We ran SevenNet-0 (machine-learned potential) on BaSrHf2O6 (space group P4/mmm) and found that its cell volume V is 145.1 Å³ and its number of formula units Z is 1.
When ScTi2Al4 (space group I4/mmm) is calculated with DFT (PBEsol), the cell volume V (14 atoms) is 240.5 Å³.